SrPbFeNbO6 (F-43m) by DFT (r2SCAN) (remark: not the ground state; doubtful: two programs disagree under PBEsol) → magnetization M 0.50 μB/atom
double perovskite La2ZnPtO6 by hybrid DFT (HSE06) → calculated band gap 3.35 eV
coesite (silicon dioxide) (#15), biaxially strained by +1.6% in the (010) plane by DSH → calculated band gap 10.02 eV; vs lab value: unstrained SiO2 (quartz, P3121): band gap = 9.0 eV (approximate)
tetragonal Sn(110) on a monoclinic Zn2V2O7(111) substrate by r2SCAN+rVV10 (remark: this method failed a lab check: work of separation) → W_sep 0.71 J/m^2
MnFePd6 (P4/mmm) by DFT (r2SCAN) → Mn 3d PDOS at EF (states/eV/Mn atom) 0.13, Fe 3d PDOS at EF (states/eV/Fe atom) 0.31, Pd 4d PDOS at EF (states/eV/Pd atom) 0.66
Na4SeS3 (P3m1) by PET-OMat-S (machine-learned potential) → transverse elastic wave velocity in the polycrystal 2.345 km/s, θD from elastic constants 271.5 K
monoclinic PtN2S2 (#12), Vac(N), at the chemical potentials of the host's decomposition phases by r2SCAN+rVV10 with HSE06 band edges → E_form at the VBM (q = +1) 2.60 eV, E_form at the VBM (q = 0) 2.75 eV, E_form at the VBM (q = -1) 5.58 eV, E_form at the VBM (q = -2) 7.80 eV
cubic Y4PdIn12 (#229) by DFT (r2SCAN) → imaginary part of the interband dielectric function at 3 eV 12, imaginary part of the interband dielectric function at 5 eV 6.9
orthorhombic Rb7TeCl5 (#63) by r2SCAN+rVV10 → E_above_hull 33 meV per atom, cohesive energy of the solid 3.14 eV/atom, crystallographic density Dx 3.03 g cm⁻³, formation enthalpy with spin-orbit coupling -1.997 eV/atom
La2PdAl2 (C2/m) by DFT (r2SCAN) → density of states at the Fermi level 0.73 per eV per atom
cinnabar-type mercury oxide by r2SCAN+rVV10 and r2SCAN → largest thickness-shear coupling k² 0.0 %, maximum effective transverse piezoelectric stress constant of a clamped thin film 0.03 C/m², highest figure of merit for piezoelectric energy harvesting 0 GPa
triclinic Rb2Al2O(PO4)2 (#2) by DFT (r2SCAN) → stiffness matrix element C45 -1.3 GPa, stiffness matrix element C46 -0.8 GPa, stiffness matrix element C56 -0.8 GPa